Calculated properties

rhombohedral Ti2(CN2)3 in R-3c, double counting: fixed, bands: r2scan, kelvin: 600
functional: r2SCAN+DMFT at 600 K with a fixed double counting
minimum of the magnetic-ion character at the VBM and at the CBM (DMFT, 0 if gapless or if the gap is set by a wide band): 0.00 %

fcc Au(100)/sodalite-type Ca4Al6O13(100) junction
functional: r2SCAN+rVV10
minimum interfacial distance: 2.26 Å
interface dipole Δ: 1.75 eV

rhombohedral Dy3Hg4Cd in R-3m
functional: r2SCAN+rVV10
shear modulus: 26 GPa
Young's modulus E: 71 GPa

monoclinic In5Te6 in C2/m
functional: the Boltzmann equation for a metal (r2SCAN, scaled by Ziman's formula, with PBEsol's spin-orbit correction)
phonon-limited electrical resistivity at 77 K from the Ziman formula: 8.38 μΩ-cm